Calculated properties

Calculations on a Ge_Al center (site 2 of 2) in AgAl₄Cu₁₅ (P4/mmm, #123) (dopant: Ge, 25%) with r²SCAN yield a density of states within about 0.4 eV of the Fermi energy of 0.282 states/eV per atom.
Calculations on a neutral V_N center (next to 2 Hf and 4 Zr) in ordered Hf₀.₅Zr₁.₅N (P3̄m1, #164) (calculated in a cell of 36 atoms) with GGA-PBEsol yield a density of states within about 0.4 eV of the Fermi energy of 0.742 states/eV per atom.
With r²SCAN, we obtain for a neutral Mn-on-Fe antisite (site 2 of 3) in MnFe3B4 (Pmm2) (32-atom cell) a density of states within about 0.4 eV of the Fermi energy of 0.403 states/eV per atom, a spin polarization near the Fermi level of -29.85 %, a M_tot per cell of 33.51 Bohr magnetons and a maximum site-projected spin moment of 2.511 Bohr magnetons.
Calculations on In₄Sn (C2/m, #12) with SG4 yield a density of states within about 0.4 eV of the Fermi energy of 0.458 states/eV per atom.
With DFT-LDA, we obtain for Al₃As₂Sb (P3̄m1, #164) (P3m1 ordering, 17% unlike pairs) a density of states within about 0.4 eV of the Fermi energy of 0.334 states/eV per atom.
With r²SCAN, we obtain for Al₆Hf₂Ta₃ (Cmmm, #65) a density of states within about 0.4 eV of the Fermi energy of 0.476 states/eV per atom.
Calculations on C₄NO₃Ti₈ (R3̄m, #166) with SCAN+rVV10 yield a density of states within about 0.4 eV of the Fermi energy of 0.369 states/eV per atom.
With GGA-PBEsol, we obtain for InPd₃Sn₂ (P6/mmm, #191) (P6/mmm ordering, 30% unlike pairs) a density of states within about 0.4 eV of the Fermi energy of 0.467 states/eV per atom.
Calculations on a neutral Heᵢ center in AuGaZr₆ (Pm3̄, #200) (calculated in a cell of 32 atoms) with GGA-PBEsol yield a density of states within about 0.4 eV of the Fermi energy of 0.822 states/eV per atom.
Calculations on NScZr₄ (P1̄, #2) with r2SCAN+SOC yield a density of states within about 0.4 eV of the Fermi energy of 0.888 states/eV per atom.
Calculations on Pd₃Se₇TaTe (Pm, #6) with HSE06+D3(BJ) yield a density of states within about 0.4 eV of the Fermi energy of 0.296 states/eV per atom.
Calculations on In₃Se₂ (C2/m, #12) with vdW-DF-cx yield a density of states within about 0.4 eV of the Fermi energy of 0.272 states/eV per atom.
With SCAN+rVV10, we obtain for GaIn₃N₃Sb (Cm, #8) (remark: doubtful) a density of states within about 0.4 eV of the Fermi energy of 0.179 states/eV per atom.
With r2SCAN-L, we obtain for a neutral Sn_Bi center in BiLa₆Sn (P4/mmm, #123) (calculated in a cell of 32 atoms) a density of states within about 0.4 eV of the Fermi energy of 1.259 states/eV per atom.
With r²SCAN, we obtain for AgAuCaMgZn (C222₁, #20) a density of states within about 0.4 eV of the Fermi energy of 0.425 states/eV per atom, a highest phonon frequency at q = 0 for the cell used in the calculation of 250.4 cm-1 and a ΔH_mix relative to CaMgAu₂Zn (I4̄m2) and CaMgAg₂Zn (I4̄m2) of -2.975 meV per atom.
Calculations on FeCo4Ga3 (P4/mmm) with r²SCAN yield a density of states within about 0.4 eV of the Fermi energy of 0.383 states/eV per atom and a maximum site-projected spin moment of 3.055 Bohr magnetons.